Yb2Cr2C3(100) surface (space group C2/m), outermost layer C, subsurface Cr
functional: DFT (r2SCAN)
tensile surface stress averaged over directions: -0.9 N/m

Sb2TeS2 (space group C2/m)
functional: r²SCAN+rVV10
field gradient Vzz (Te): 35.0 ×10²¹ V/m²
field gradient's asymmetry (Te): 0.86

Mn3Al2B2(111) surface (space group Cmmm)
functional: DFT (r2SCAN)
work function: 4.7 eV

Cu2InGaS4 (space group I-4)
functional: DFT (r2SCAN)
Frohlich coupling (hole): 0.65
Frohlich coupling (electron): 0.23

CaTe(100)/trigonal SiO2(10-11) junction, coincidence cell 2
functional: r²SCAN+rVV10
shortest distance across: 2.08 Å

BaSn4Bi2 (space group C2/m)
functional: r²SCAN+rVV10
colour CIELAB (L*): 87
colour CIELAB (a*): 2
colour CIELAB (b*): 0.00
colour CIELAB (C*): 2

La4PtTe2S (space group P2/m)
functional: r²SCAN+rVV10
calculated band gap: 0.0 eV

BaSr2In2Sb4 (space group C2/m)
functional: r²SCAN+rVV10
colour CIELAB (L*): 71
colour CIELAB (a*): -2
colour CIELAB (b*): -2
colour CIELAB (C*): 3

carlfriesite (CaTe3O8), hole carriers
functional: r²SCAN+SOC
Seebeck coefficient at 300 K (doping 1e+18 per cm³): 689 μV/K
Seebeck coefficient at 300 K (doping 1e+19 per cm³): 490 μV/K
Seebeck coefficient at 300 K (doping 1e+20 per cm³): 292 μV/K
Seebeck coefficient at 300 K (doping 1e+21 per cm³): 95 μV/K

ScGaO3 (space group C2/m)
functional: DFT (r2SCAN)
shear modulus: 71 GPa
Young's modulus: 185 GPa

ZrSe2Br2 (space group C2/m), under biaxial strain of -3.6% in the (001) plane
functional: r²SCAN+D3(BJ)
lowest optical phonon at the zone centre (negative if imaginary): 63.90 cm⁻¹

δ′-Ti2N
functional: PBEsol+DMFT at 600 K
magnetic ions' share of the states at the poorer edge of the gap by DMFT, taken as 0 if there is no gap or a wide band sets it: 0.00 %

Y3Ga3Al2SnO14 (space group P321)
functional: DFT (r2SCAN)
magnetic moment: 0.0 μB per atom

Nb2VSnH (space group Ama2)
functional: DFT (r2SCAN)
bulk modulus: 155 GPa

V2Al3 (space group P4/m), at the lattice parameters of Ti2Al3
functional: DFT (r2SCAN)
calculated band gap: 0.0 eV

Ge2O3F2 (space group P-1), temp. 300 K
functional: DFT (r2SCAN)
lattice thermal conductivity (a): 8.1 W/(m K)
lattice thermal conductivity (b): 9.6 W/(m K)
lattice thermal conductivity (c): 8.3 W/(m K)

GdCuOTe (space group P4/nmm)
functional: DFT (r2SCAN)
mean spins with what they induce (Gd): 7 μB

NiPdF5 (space group P-1)
functional: r²SCAN+U
shear modulus: 20.8 GPa
Young's modulus: 53.0 GPa
Poisson ratio: 0.28
density: 4.63 g/cm³
hydrostatic bulk modulus: 31.0 GPa
universal anisotropy index: 3.2

ZrAu (space group Pmma)
functional: r²SCAN+SOC
density of states within about 0.2 eV of the Fermi level: 0.876 states/eV per atom
mean Fermi velocity: 3.747 10⁵ m/s

Y2HfN3 (space group I4/mmm)
functional: DFT (r2SCAN)
electrons per atom (filled shells, Y 4d): 1.6
band centre from the Fermi level (filled shells, Y 4d): -3.95 eV
electrons per atom (filled shells, Hf 5d): 2.2
band centre from the Fermi level (filled shells, Hf 5d): -4.25 eV
electrons per atom (filled shells, N 2p): 4.2
band centre from the Fermi level (filled shells, N 2p): -4.20 eV

LaBiO4 (space group C2/c), V_{O}, at (0.16, 0.29, 0.66), Wyckoff 8f
functional: DD-RSH-CAM
remark: further charges may be stable
transition level above valence band (+2/+1): 2.00 eV
transition level below conduction band (+2/+1): 1.44 eV
transition level above valence band (+1/0): 2.13 eV
transition level below conduction band (+1/0): 1.31 eV

Sc3Ag2Au (space group P4/mmm)
functional: DFT (r2SCAN)
resistivity times mean free path along worst axis: 12.6 ×10⁻¹⁶ Ω m²

Y2FeAlO6 (space group P21/c)
functional: r²SCAN+U
rms displacement at 298 K (Y, a): 0.066 Å
rms displacement at 298 K (Y, b): 0.061 Å
rms displacement at 298 K (Y, c): 0.066 Å
rms displacement at 298 K (Fe, a): 0.060 Å
rms displacement at 298 K (Fe, b): 0.061 Å
rms displacement at 298 K (Fe, c): 0.058 Å

Ge4As2Te7(0001)/Ba2ZnAs2(110) junction
functional: r²SCAN+rVV10
work of separation: 0.510 J/m²
shortest distance across: 2.60 Å
interface dipole: 1.91 eV

Gd3CdAlS7 (space group P63)
functional: DFT (r2SCAN)
mean Bader basin volume (Gd): 16.9 Å³
mean Bader basin volume (Cd): 15.0 Å³
mean Bader basin volume (Al): 5.0 Å³
mean Bader basin volume (S): 27.2 Å³

LaCu2Zn3 (space group P6/mmm)
functional: hybrid DFT (HSE06)
remark: doubtful: it includes the strain energy of another functional's geometry
formation energy: -0.3 eV per atom

Fe2Pd8Sb (space group C2/m)
functional: DFT (r2SCAN)
elastic constant (C11): 243 GPa
elastic constant (C12): 143 GPa
elastic constant (C13): 117 GPa
elastic constant (C22): 208 GPa
elastic constant (C23): 141 GPa
elastic constant (C33): 241 GPa

quartz (SiO2) (space group P3221), Cu_{i}-N_{O} associate
functional: hybrid DFT (HSE06)
remark: the host may rearrange around N_O–Cu_i(-2)
net spin moment (charge -2): 0 μB

Ti3RhGa2 (space group P4/mmm)
functional: DFT (r2SCAN)
unscreened plasma energy of free electrons: 3.36 eV
lowest plasmon: 14.43 eV
sunlight absorbed by an opaque piece: 44 %
daylight through a 10 nm film: 21 %
mean interband ε2 from 800 to 2500 nm: 36

Co4Ni3Pd (space group P-6m2)
functional: PBEsol+SOC
density of states within about 0.2 eV of the Fermi level: 1.038 states/eV per atom
largest spin moment on one atom: 1.701 μB
largest orbital moment on one atom, in size: 0.069 μB

U2Ti(0001) surface (space group P6/mmm), outermost layer a half-occupied layer of Ti, subsurface 2 U
functional: DFT (r2SCAN)
surface energy: 2.3 J/m²

La4NiBi2 (space group I4/mmm)
functional: r²SCAN+rVV10
reflectance (450 nm): 42 %
reflectance (550 nm): 43 %
reflectance (633 nm): 40 %
reflectance (650 nm): 40 %